Calculated properties

Ga<sub>4</sub>SSe<sub>2</sub>Te in P3m1; PET-OMat-S+D3(BJ) (machine-learned potential); volume of the conventional unit cell 398.9 Å³; number of formula units Z 2
Ba<sub>2</sub>C<sub>4</sub>CaO<sub>12</sub>Sr in Pm; SevenNet-l3i5+D3(BJ) (machine-learned potential); unit cell volume 283.7 Å³; number of formula units Z 1
MgNiO<sub>2</sub> in P4/mmm; SOGGA (remark: doubtful); unit cell volume (Z = 1) 35.25 Å³
In4SbAs3 in P-43m; PET-MAD-S 1.6 (machine-learned potential); volume of the unit cell 239.7 Å³; number of atoms in the cell 8